First-principles data

With DFT (r2SCAN), we obtain for tetragonal BaO [P4/nmm, tetragonal] a net magnetic moment of 0.00 μB/formula unit.
With DFT (PBE), we obtain for monoclinic ZnS₂O₇ [P2₁, monoclinic] a net magnetic moment of 0.00 μB/formula unit.
With DFT (r2SCAN), we obtain for cubic OsTeS [P2₁3, cubic] a net magnetic moment of 0.00 μB/formula unit.
Calculations on tetragonal Tl₃GeF₇ [P4/mbm, tetragonal] with DFT (r2SCAN) yield a net magnetic moment of 0.00 μB/formula unit.